Si₃As₂S₃ (P3̄m1) by r2SCAN+rVV10 => cell volume 166.5 Å³, number of formula units Z 1, volume per atom 20.81 Å³